Sr4Ga6O12Te (I-43m) was studied in DFT (r2SCAN), where its total magnetic moment equals 0.00 μB per formula unit.

Fe3Si (Fm-3m) was studied in MS2 (remark: doubtful: the cells may be in different spin or electronic states, so their differences needn't come from the stated change), where its total magnetic moment per formula unit equals 4.00 μB.

MgCd3Te4 (Amm2, no. 38) was studied in r2SCAN+rVV10, where its net moment equals 0.00 μB/formula unit.

CoNi3Cu2 (P3m1) was studied in DFT (PBEsol) (remark: another spin order may be lower), where its net moment equals 3.17 μB/formula unit.

Within r2SCAN+rVV10, YCuTe2 (P63mc) is found to have a net magnetic moment of 0.00 μB/formula unit.

MnPd7Bi2As2 (I4/mmm) was studied in DFT (r2SCAN), where its magnetic moment equals 4.33 μB per formula unit.

CuMn2InTe4 (I-42m, no. 121) was studied in rSCAN, where its total magnetic moment per formula unit equals 0.00 μ_B.

Within PBEsol+SOC, vanadium disulfide (R3m, no. 160) (remark: other calculations of this phase find no net moment) is found to have a net moment of 0.77 μB/formula unit.

Within DFT (r2SCAN), Y2AlH2 (I4/mmm, no. 139) is found to have a magnetic moment per formula unit of 0.00 μB.

Within r2SCAN+rVV10, CaUO4 (R-3m) is found to have a net moment of 0.00 μB/formula unit.

Within r2SCANh, K12Ti12TeS29 (C2) is found to have a net magnetic moment of 0.00 μB per formula unit.

Within hybrid DFT (HSE06), Li2BeH(NH2)3 (P1, no. 1) is found to have a total spin moment of 0.00 μB/formula unit.

Tb3Fe5O12 (Ia-3d) was studied in LAK (remark: 4f moments left out), where its magnetic moment equals 5.0 μB/formula unit.

Fe3Al2Ge (P-3m1) was studied in WC (remark: other calculations of this phase find no net moment), where its total spin moment per formula unit equals 1.00 μB.

Within DFT (r2SCAN), Ta5Mn6Al (Immm, no. 71) is found to have a net magnetic moment of 1.75 μB/formula unit.

Zr5SnB8Bi (P3m1, no. 156) was studied in r2SCAN+rVV10, where its total magnetic moment per formula unit equals 0.00 μ_B.

Cr2SbTe (P-6m2, no. 187) was studied in DFT (PBEsol) (remark: another spin order may be lower), where its total magnetic moment per formula unit equals 5.92 μB.

Within DFT (PBE), Zr2Ta3Os3Ir2 (Immm, no. 71) is found to have a magnetic moment per formula unit of 0.00 μB.

olivine dilithium tetrachlorozincate was studied in r2SCAN+rVV10, where its total magnetic moment equals 0.00 μB/formula unit.

Am3Si4 (Immm) was studied in DFT (r2SCAN), where its total magnetic moment per formula unit equals 7.83 μ_B.

manganese(II) telluride (P4222, no. 93) was studied in r2SCAN+rVV10, where its total spin moment per formula unit equals 0.00 μB.

NiPt5 (P-62m, no. 189) was studied in DFT (r2SCAN), where its net moment per formula unit equals 2.90 μB.

Within DFT (r2SCAN), AgBiO2 (P21/m) is found to have a net magnetic moment of 0.00 μB per formula unit.

ReSi (P213) was studied in DFT (r2SCAN), where its total spin moment equals 0.00 μB per formula unit.